Computed values

[r²SCAN+rVV10] Pu2I2Cl3 in C2/m: Js = 0.66 T
[r²SCAN+U] Pb4Cu(SO4)2(OH)6 in P-1: Js = 0.035 T
[r²SCAN+U] triclinic TlCu₂SnF₈ in P1̄: Js = 0.061 T, spin polarization at the Fermi level = -100 %
[r²SCAN+U+rVV10] TlTi2Br6 in C2/m: Js = 0.12 T
[r2SCAN] tetragonal Y₃Mg₄Ag in P4/mmm: Js = 0.047 T, spin polarization at the Fermi level = 7 %
[r2SCAN] tetragonal Ca₂MnPd₉ in P4/mmm: Js = 0.31 T, spin polarization at the Fermi level = -23 %
[r2SCAN] UHf3N4 in R-3m: Js = 0.24 T, spin polarization at the Fermi level = 19 %
[r²SCAN+U] triclinic K₂CoSi₃O₈ in P1: Js = 0.17 T
[r2SCAN] rhombohedral Hf₃Co₄Zn in R3̄m: Js = 0.21 T, spin polarization at the Fermi level = 63 %
[r2SCAN] orthorhombic ZrFe₁₀Si₂ in Immm: Js = 1.69 T, spin polarization at the Fermi level = -19 %
[r²SCAN+U] triclinic NaPu₄O₁₂ in P1̄: Js = 0.29 T
[r²SCAN+U] TlZnCrF6 in P312: Js = 0.24 T
[r2SCAN] Fe2Co5 in P-1: Js = 2.26 T, spin polarization at the Fermi level = -65 %
[r2SCAN] Y6Ag2Al in Immm: Js = 0.018 T, spin polarization at the Fermi level = -2 %
[r2SCAN] orthorhombic MnCoNi₄ in Pmmm: Js = 1.43 T, spin polarization at the Fermi level = -64 %